First-principles data

Y3WB7 in Cmcm, No. 63 / r2SCAN with spin–orbit coupling (remark: The undoped crystal's own electrons and holes change the coefficient by 10 μV/K or more up to 10²¹ per cm³ at 300 K, up to 10²¹ at 600 K and up to 10²¹ at 900 K, and the second set's often at heavier doping and lower temperature too. Those values, of which some even have their sign reversed, hang on the overlap, and on giving electrons and holes the same relaxation time. r2SCAN can close a real gap. HSE06 gives these bands no gap) / intrinsic electrical conductivity in the a direction divided by the relaxation time at 300 K 57 ×10¹⁸ per Ω m s / intrinsic electrical conductivity in the a direction divided by the relaxation time at 600 K 72 ×10¹⁸ per Ω m s / intrinsic electrical conductivity in the a direction divided by the relaxation time at 900 K 89 ×10¹⁸ per Ω m s / intrinsic electrical conductivity in the b direction divided by the relaxation time at 300 K 37 ×10¹⁸ per Ω m s / intrinsic electrical conductivity in the b direction divided by the relaxation time at 600 K 41 ×10¹⁸ per Ω m s / intrinsic electrical conductivity in the b direction divided by the relaxation time at 900 K 45 ×10¹⁸ per Ω m s
As2SeS2 in R-3m, No. 166 / HSE06 with spin–orbit coupling / relaxation-time-normalized electrical conductivity of the undoped crystal at 600 K 0.00018 ×10¹⁸ per Ω m s / relaxation-time-normalized electrical conductivity of the undoped crystal at 900 K 0.014 ×10¹⁸ per Ω m s
Y2Se3 in C2/m, No. 12 / HSE06 with spin–orbit coupling / relaxation-time-normalized electrical conductivity of the undoped crystal along its most conductive axis at 900 K 7.8e-05 ×10¹⁸ per Ω m s / σ/τ (no doping, second principal direction, T = 900 K) 7.1e-05 ×10¹⁸ per Ω m s / intrinsic conductivity per relaxation time σ/τ at 900 K along the least conductive axis 6.5e-05 ×10¹⁸ per Ω m s
Sc4Se5S in C2/m, No. 12 / r2SCAN with spin–orbit coupling (remark: The undoped crystal's own electrons and holes change the coefficient by 10 μV/K or more up to 10²⁰ per cm³ at 300 K, up to 10²⁰ at 600 K and up to 10²¹ at 900 K, and the second set's often at heavier doping and lower temperature too. Those values, of which some even have their sign reversed, hang on the overlap, and on giving electrons and holes the same relaxation time. r2SCAN can close a real gap. HSE06 gives these bands a gap of 0.40 eV) / relaxation-time-normalized electrical conductivity of the undoped crystal at 300 K 4.3 ×10¹⁸ per Ω m s / relaxation-time-normalized electrical conductivity of the undoped crystal at 600 K 7.3 ×10¹⁸ per Ω m s / relaxation-time-normalized electrical conductivity of the undoped crystal at 900 K 11 ×10¹⁸ per Ω m s
Sr2Zn3O5 in Immm / r2SCAN with spin–orbit coupling (remark: The undoped crystal's own electrons and holes change the coefficient by 10 μV/K or more up to 10¹⁸ per cm³ at 900 K, and the second set's often at heavier doping and lower temperature too. Those values hang on the gap, and on giving electrons and holes the same relaxation time. r2SCAN usually makes a gap too narrow. HSE06 gives these bands a gap of 2.01 eV) / intrinsic electrical conductivity in the a direction divided by the relaxation time at 600 K 0.00042 ×10¹⁸ per Ω m s / intrinsic electrical conductivity in the a direction divided by the relaxation time at 900 K 0.017 ×10¹⁸ per Ω m s / intrinsic electrical conductivity in the b direction divided by the relaxation time at 600 K 0.00074 ×10¹⁸ per Ω m s / intrinsic electrical conductivity in the b direction divided by the relaxation time at 900 K 0.029 ×10¹⁸ per Ω m s / conductivity-to-relaxation-time ratio (undoped, c direction, 600 K) 0.00048 ×10¹⁸ per Ω m s / conductivity-to-relaxation-time ratio (undoped, c direction, 900 K) 0.019 ×10¹⁸ per Ω m s
BaSr2As4 in Fdd2, No. 43 / HSE06 with spin–orbit coupling / relaxation-time-normalized electrical conductivity of the undoped crystal at 600 K 0.00020 ×10¹⁸ per Ω m s / relaxation-time-normalized electrical conductivity of the undoped crystal at 900 K 0.013 ×10¹⁸ per Ω m s
La2AgP2O in C2/m / HSE06 with spin–orbit coupling / relaxation-time-normalized electrical conductivity of the undoped crystal at 300 K 4.4e-05 ×10¹⁸ per Ω m s / relaxation-time-normalized electrical conductivity of the undoped crystal at 600 K 0.028 ×10¹⁸ per Ω m s / relaxation-time-normalized electrical conductivity of the undoped crystal at 900 K 0.29 ×10¹⁸ per Ω m s
Zr2FePdBi2 in I-42d / r2SCAN with spin–orbit coupling (remark: The undoped crystal's own electrons and holes change the coefficient by 10 μV/K or more up to 10¹⁸ per cm³ at 600 K and up to 10¹⁹ at 900 K, and the second set's often at heavier doping and lower temperature too. Those values, of which some even have their sign reversed, hang on the gap, and on giving electrons and holes the same relaxation time. HSE06 gives these bands a gap of 1.00 eV) / relaxation-time-normalized electrical conductivity of the undoped crystal at 600 K 0.0079 ×10¹⁸ per Ω m s / relaxation-time-normalized electrical conductivity of the undoped crystal at 900 K 0.17 ×10¹⁸ per Ω m s